DFT results

MS-PBEl run on Sc2ZrPdPt2 [C2/c], +1% biaxial strain in the (001) plane finished: DOS near E_F (about ±0.4 eV) = 0.493 states/eV per atom
r2SCAN run on Ag2GaAl3 [P63/mmc] finished: plasma energy = 6.45 eV, Fermi-surface rms average of v_F = 9.72 ×10⁵ m/s, ρ_0 × λ = 12.6 ×10⁻¹⁶ Ω m², lowest plasma frequency ω_p = 4.63 eV, maximum Drude plasma frequency = 7.19 eV, resistivity–mean free path product along the best axis = 10.6 ×10⁻¹⁶ Ω m²